First-principles data

| Crystal | Symmetry | Theory | Result |
|---|---|---|---|
| Rb2F3 | Cmc21 | r2SCAN meta-GGA | μ_0M_s 0.12 T |
| Ba3LaZr2Ti2N8 | Pm | r²SCAN+rVV10 | mean atomic volume 16.3 Å³ per atom |